Q: What does r2SCAN + spin-orbit coupling give for orthorhombic silver bismuth indium sulfide (AgBi2InS5) (Cmc21) (remark: The undoped crystal's own electrons and holes change the coefficient by 10 μV/K or more up to 10¹⁸ per cm³ at 900 K, and the second set's often at heavier doping and lower temperature too. Those values hang on the gap, and on giving electrons and holes the same relaxation time. r2SCAN usually makes a gap too narrow. HSE06 gives these bands a gap of 1.51 eV)?
A: The undoped electrical conductivity over relaxation time at 600 K is 0.00045 ×10¹⁸ per Ω m s and the undoped electrical conductivity over relaxation time at 900 K is 0.018 ×10¹⁸ per Ω m s.

Q: What does r2SCAN + spin-orbit coupling give for tetragonal aluminum molybdenum oxide (Al2MoO6) (P42/mnm) (remark: The undoped crystal's own electrons and holes change the coefficient by 10 μV/K or more up to 10¹⁸ per cm³ at 900 K, and the second set's often at heavier doping and lower temperature too. Those values hang on the gap, and on giving electrons and holes the same relaxation time. r2SCAN usually makes a gap too narrow. HSE06 gives these bands a gap of 2.21 eV)?
A: The undoped electrical conductivity over relaxation time along the a axis at 600 K is 3.1e-05 ×10¹⁸ per Ω m s, the undoped electrical conductivity over relaxation time along the a axis at 900 K is 0.0029 ×10¹⁸ per Ω m s, the c-axis electrical conductivity per relaxation time σ/τ of the undoped material at 600 K is 5.5e-05 ×10¹⁸ per Ω m s and the c-axis electrical conductivity per relaxation time σ/τ of the undoped material at 900 K is 0.0050 ×10¹⁸ per Ω m s.